Computed values

Compound & Space group & Method & Remark & Result \\
\hline
Al3Ni2IrY3 & P-62m & PBEsol & - & cell volume V 163.2 Å³; number of atoms in the cell 9 \\
MnNiSrGe2 & I-4m2 & PBEsol & - & cell volume V 179.2 Å³; number of atoms in the cell 10; volume per atom 17.92 Å³ \\
AlYN2 & P-4m2 & MACE-MPA-0+D3(BJ) (machine-learned potential) & - & cell volume V 55.54 Å³; number of atoms in the cell 4 \\
Pd8Zr & I4/mmm & HSE06 & - & cell volume V (Z = 2) 277.5 Å³ \\
W2TaN5 & Pca21 & r2SCAN & - & cell volume V (Z = 4) 338.9 Å³ \\
Ti2ZrBa3O9 & Pmm2 & rigid-ion Morse (force field) & doubtful & cell volume V 203.0 Å³; number of formula units Z 1; volume per atom 13.53 Å³ \\
Tc2FeO4 & Imm2 & r2SCAN & - & cell volume V 311.9 Å³; number of formula units Z 4 \\
AlGa2N2P & Cm & HSE06 & - & cell volume V (Z = 2) 163.1 Å³ \\
rock-salt indium nitride & Fm-3m & LDA & - & cell volume V (8 atoms) 99.19 Å³ \\
Rb2HgF4 & I4/mmm & HSEsol & - & cell volume V (14 atoms) 281.7 Å³; volume per atom 20.12 Å³ \\
SnNb3Ti4 & Im-3m & PBE & - & cell volume V (Z = 2) 284.0 Å³ \\
AgMgSrBa & F-43m & r2SCAN & - & cell volume V 567.7 Å³; number of atoms in the cell 16 \\
InGaP2 & P3m1 & r2SCAN & - & cell volume V 91.77 Å³; number of atoms in the cell 4; volume per atom 22.94 Å³ \\
Hf3SSe5 & P3m1 & r2SCAN+D3(BJ) & - & cell volume V 222.8 Å³; number of formula units Z 1; volume per atom 24.76 Å³ \\
Mg2AuAg & Fm-3m & r2SCAN & - & cell volume V 282.2 Å³; number of atoms in the cell 16; volume per atom 17.64 Å³ \\
Cu2Ru5Hf & P3 & r2SCAN & - & cell volume V 1125 Å³; number of formula units Z 10 \\
KRbAu2 & Fm-3m & PBEsol & - & cell volume V 463.6 Å³; number of formula units Z 4 \\
RuLiO3 & P21/m & r2SCAN & - & cell volume V (10 atoms) 115.1 Å³ \\
tin dioxide & P6222 & PBEsol & - & cell volume V (9 atoms) 203.6 Å³ \\
cubic Laves phase Au2Na & - & PBEsol & - & cell volume V (Z = 8) 483.2 Å³ \\
GaSc3N4 & Cmmm & MS1 & - & cell volume V 178.4 Å³; number of atoms in the cell 16 \\
In2PAs & Pmn21 & PBEsol & - & cell volume V (8 atoms) 213.7 Å³; volume per atom 26.71 Å³ \\
V7Si & I4/mmm & r2SCAN & - & cell volume V 210.4 Å³; number of formula units Z 2; volume per atom 13.15 Å³ \\
Pt2Se3S & P-3m1 & r2SCAN+rVV10 & - & cell volume V 247.7 Å³; number of formula units Z 2 \\
In2AgLiSe2S2 & C2 & MACE-MPA-0+D3(BJ) (machine-learned potential) & - & cell volume V (16 atoms) 397.3 Å³ \\
LiAcPu2N4 & Cmcm & r2SCAN & - & cell volume V 471.7 Å³; number of atoms in the cell 32 \\
La2Se3 & R-3c & HSE06 & - & cell volume V (hexagonal axes, Z = 6) 1003 Å³ \\
HfZr3S8 & R-3m & r2SCAN & - & cell volume V (hexagonal axes) 703.0 Å³; number of formula units Z 3 \\
CrAlO3 & P21/m & r2SCAN & - & cell volume V (10 atoms) 106.6 Å³ \\
ZrTlCsBr6 & R3 & LDA & - & cell volume V (hexagonal axes) 834.8 Å³; number of atoms in the cell 27; volume per atom 30.92 Å³ \\
AlCa3N3 & P4/mmm & r2SCAN & - & cell volume V 113.4 Å³; number of atoms in the cell 7 \\
PtIrGe2 & Pmc21 & PBE & - & cell volume V (Z = 2) 131.0 Å³ \\